Computed values

## CrV<sub>2</sub>Te<sub>4</sub> [C2/m]
r2SCAN meta-GGA results
total spin moment per formula unit: 8.00 μB

## TaReS<sub>2</sub>Se<sub>2</sub> [P-6m2]
r2SCAN meta-GGA results
total magnetic moment per formula unit: 0.47 μB

## MnFePt<sub>2</sub> [I-4m2]
RPBE results
remark: another spin order may be lower
net moment per formula unit: 0.54 μB

## LiMgIrGe [F-43m]
DFT (PBEsol) results
total magnetic moment per formula unit: 0.00 μB

## KAg2GeTe4 [I-42m]
r2SCAN meta-GGA results
magnetic moment: 0.00 μB per formula unit

## Li<sub>5</sub>MgMn<sub>2</sub>N<sub>3</sub>S [Pc]
r2SCAN meta-GGA results
magnetic moment: 0.00 μB per formula unit

## LiOH·2H2O [Pm]
DFT (PBE) results
net moment per formula unit: 0.00 μB

## FeCo2Te4 [C2/m]
r2SCAN+rVV10 results
remark: another spin order may be lower
magnetic moment: 2.51 μB per formula unit

## MnOBr [Pmmn]
rVV10 results
net magnetic moment: 4.00 μB/formula unit

## InAlNbSe<sub>5</sub> [C2]
r2SCAN+rVV10 results
net moment: 0.00 μB per formula unit

## LaDyTi<sub>2</sub>O<sub>5</sub>S<sub>2</sub> [C2/m]
r2SCAN meta-GGA results
remark: 4f moments left out
total magnetic moment: 0.00 μB/formula unit

## FeOsIr [Amm2]
r2SCAN meta-GGA results
net magnetic moment per formula unit: 0.00 μB